Computed values

According to optB88-vdW, Nb2WMoSe8 (Pmm2) (+0.75% uniaxial strain along [100]) has a volume of 22.4 A^3/atom.

According to EAM (force field), Zr4AuCu (I422) has a lowest ω_opt(Γ) (< 0 if imaginary) of 59.75 cm^-1.

At the r2SCAN meta-GGA level, In5Sn6 (#12) shows a heat of formation of 0.09 eV/atom.

According to HSE06 hybrid DFT, a neutral oxygen vacancy (site 1 of 5) in Lu2GeSiO7 (#8) (cell size N_atoms = 33) has a largest atomic shift in the host crystal of 0.789 angstrom.

At the r2SCAN meta-GGA level, Au8In3Ge2 (#12) shows a 4s orbital population per Ge atom (occupied states) of 1.6, an occupied Ge 4s band center relative to the Fermi level of -8.57 eV, a 4p orbital population per Ge atom (occupied states) of 2.8 and an occupied Ge 4p band center relative to the Fermi level of -3.89 eV.

At the r2SCAN meta-GGA level, Mg2BC2 (#139) shows a density of states within about 0.4 eV of the Fermi energy of 0.188 states/eV per atom, a VRH shear modulus G of 49.32 GPa, a VRH Young's modulus of 129.0 GPa, a highest Γ-point phonon frequency of the simulation cell of 1485 cm^-1, a ν (Hill average) of 0.308 and a longitudinal wave velocity of the polycrystalline aggregate of 8.568 km s⁻¹.

According to r2SCAN meta-GGA, Y2CuS4 (P21/c) has a conduction-band effective mass of 2.00 m_0.

At the r²SCAN+rVV10 level, Cs2Cu2AuI6 (#12) shows a distance to the convex hull of 64 meV per atom, a cohesion energy of 2.75 eV/atom, a density of 5.47 g/cm^3 and an energy of formation including the spin-orbit interaction of -0.698 eV/atom.